compound, space group, method, result
ThNAt, P4/nmm, r2SCAN+rVV10, "electrons per atom (filled shells, Th 6d) 1.9; band centre from the valence band top (filled shells, Th 6d) -2.54 eV; electrons per atom (filled shells, Th 5f) 0.7; band centre from the valence band top (filled shells, Th 5f) -1.34 eV; electrons per atom (filled shells, N 2p) 3.8; band centre from the valence band top (filled shells, N 2p) -1.77 eV"
Pr2Pd2Cd, P4/mbm, r2SCAN, "electrons per atom (filled shells, Pr 5d) 2.3; band centre from the Fermi level (filled shells, Pr 5d) -2.16 eV; electrons per atom (filled shells, Pd 4d) 9.3; band centre from the Fermi level (filled shells, Pd 4d) -3.25 eV; electrons per atom (filled shells, Cd 4d) 9.9; band centre from the Fermi level (filled shells, Cd 4d) -8.83 eV"
PuAl3, R-3m, r2SCAN, "electrons per atom (filled shells, Pu 6d) 3.2; band centre from the Fermi level (filled shells, Pu 6d) -2.57 eV; electrons per atom (filled shells, Pu 5f) 5.3; band centre from the Fermi level (filled shells, Pu 5f) -0.95 eV; electrons per atom (filled shells, Al 3p) 1.8; band centre from the Fermi level (filled shells, Al 3p) -2.84 eV"
Li4HfVO6, C2, r2SCAN+U, "electrons per atom (filled shells, Hf 5d) 1.8; band centre from the valence band top (filled shells, Hf 5d) -4.47 eV; electrons per atom (filled shells, V 3d) 2.9; band centre from the valence band top (filled shells, V 3d) -3.59 eV; electrons per atom (filled shells, O 2p) 5.1; band centre from the valence band top (filled shells, O 2p) -3.39 eV"